## LiAs3O8 [C2/m]
r2SCAN+rVV10 results
conventional cell volume (Z = 2): 263.5 Å³

## ordered Pt₃Te₁.₅Se₀.₅ [R3]
rev-vdW-DF2 results
conventional cell volume (hexagonal axes): 623.6 Å³
number of atoms in the cell: 30
volume per atom: 20.79 Å³

## MnRu₂Co [I4/mmm]
SevenNet-l3i5 (machine-learned potential) results
remark: not the ground state
conventional cell volume: 100.3 Å³
number of formula units Z: 2

## Ag₂AlBO₄ [P2₁/c]
r²SCAN results
conventional cell volume (Z = 8): 704.0 Å³

## Ga4AlP2BiSb2 [Cm]
PET-MAD-S 1.6 (machine-learned potential) results
conventional cell volume: 513.3 Å³
number of formula units Z: 2
volume per atom: 25.66 Å³

## TaMo₂WN₄ [Amm2]
GGA-PBEsol results
conventional cell volume (16 atoms): 162.0 Å³

## CaAl₂ZrO₆ [P4/mmm]
GGA-PBEsol results
conventional cell volume: 97.20 Å³
number of formula units Z: 1
volume per atom: 9.720 Å³

## TlNiUTe₃ [Cmcm]
r2SCAN+rVV10 results
conventional cell volume (24 atoms): 718.3 Å³
volume per atom: 29.93 Å³

## γ-TiCu [P4/nmm]
PET-MAD-S 1.6 (machine-learned potential) results
conventional cell volume: 56.55 Å³
number of atoms in the cell: 4

## U₂B₂N [R3̄m]
r²SCAN results
conventional cell volume (hexagonal axes): 184.8 Å³
number of atoms in the cell: 15
volume per atom: 12.32 Å³

## strontium zincate [I4̄2d]
r²SCAN results
conventional cell volume: 227.4 Å³
number of atoms in the cell: 16

## V₅Ta [P6̄2m]
r²SCAN results
conventional cell volume (Z = 1): 86.92 Å³

## In₂GaAlP₄ [P3m1]
PET-MAD-S 1.6 (machine-learned potential) results
conventional cell volume: 184.1 Å³
number of atoms in the cell: 8

## La₂Co₂Si [C2/c]
r²SCAN results
conventional cell volume: 392.6 Å³
number of formula units Z: 4
volume per atom: 19.63 Å³

## Cu27Pb2Sn24Sb4 [C2/m]
r²SCAN results
conventional cell volume: 2215 Å³
number of formula units Z: 2
volume per atom: 19.43 Å³

## Lu₃Bi₃Al₂N [Fmm2]
HISS results
remark: doubtful: it relaxed to a cell whose proportions differ from the given one's by over 8%
conventional cell volume: 975.9 Å³
number of formula units Z: 4

## Ni2Ga [P63/mmc]
r²SCAN results
conventional cell volume (6 atoms): 68.70 Å³

## β-PbO [Pbcm]
rVV10 results
conventional cell volume (8 atoms): 159.8 Å³

## Ta₅Os₂Cu [I4/mmm]
GGA-PBE results
conventional cell volume (Z = 2): 263.2 Å³

## BeMgO₂ [I4̄2d]
BEEF-vdW results
conventional cell volume: 149.7 Å³
number of atoms in the cell: 16

## K2GaF5 [P4/mmm]
r²SCAN results
conventional cell volume (8 atoms): 134.7 Å³

## Ag₆Al₈S₁₅ [F23]
r2SCAN+rVV10 results
conventional cell volume: 2748 Å³
number of atoms in the cell: 116

## BaPtSi3 [I4mm]
GGA-PBEsol results
conventional cell volume (10 atoms): 191.7 Å³

## Pd₃Ag [Cmmm]
LDA results
conventional cell volume (Z = 2): 116.8 Å³